DFT results

At the r2SCAN level, the (101) surface of MnGaAl in P42/mmc (ending in Mn over 2 Al) shows a work function Φ of 4.19 eV.
According to r2SCAN, a (011) slab of orthorhombic Sc-Ru-Ga compound ScRuGa in Imma (terminated by RuGa2 over Sc) has a work function Φ of 4.66 eV.
According to r2SCAN, the (10-10) surface of ZrTiCrMn3 in P63mc has a work function Φ of 3.86 eV.
According to PBEsol, a (100) slab of tetragonal lanthanum palladium nickel germanide LaPdNiGe2 in P4/nmm (4.2-Å-thick slab) has a work function Φ of 3.99 eV.
At the r2SCAN+D3(BJ)-ATM level, a (11-20) slab of trigonal potassium aluminum fluoride K2AlF6 in P-3m1 (11.2-Å-thick slab) shows a work function Φ of 8.63 eV.
At the r2SCAN level, the (0001) surface of ZrMn6GaSn5 in P-6m2 (ending in Sn over 3 Mn) shows a work function Φ of 4.70 eV.
At the r2SCAN level, a (111) slab of cubic Gd-Rh compound GdRh2 in Fd-3m (terminated by half a plane of Gd over Rh) shows a work function Φ of 3.53 eV.
According to r2SCAN+rVV10, a (10-11) slab of hexagonal La-Ti-Bi compound La3TiBi5 in P63/mcm (terminated by Bi over La) has a work function Φ of 4.04 eV.
At the r2SCAN+rVV10 level, a (01-11) slab of trigonal Ti-Mo compound TiMo2 in P-3m1 shows a work function Φ of 4.68 eV.
According to r2SCAN, the (10-10) surface of CaLa2Te3 in P-3m1 (15.5 Å film) has a work function Φ of 3.22 eV.
At the r2SCAN level, a (100) slab of cubic Ti-Ir-Al compound Ti6Ir7Al16 in Fm-3m (terminated by half a plane of Al over Ti4Ir3) shows a work function Φ of 4.17 eV.
At the r2SCAN level, a (101) slab of tetragonal europium platinum arsenide EuPtAs in I41md (terminated by Eu over Pt) shows a work function Φ of 2.94 eV.
According to r2SCAN, a (11-2) slab of monoclinic Y-Pt-Zn compound Y2PtZn in P21/m has a work function Φ of 3.42 eV.
According to r2SCAN, a (111) slab of C15 HfFe2 (terminated by half a plane of Hf over 3 Fe) has a work function Φ of 3.41 eV.
At the r2SCAN level, a (310) slab of orthorhombic Cu2SnSeS2 in Cmc21 shows a work function Φ of 5.23 eV.
According to r2SCAN, a (210) slab of tetragonal titanium carbide Ti2C in P42/mnm has a work function Φ of 3.62 eV.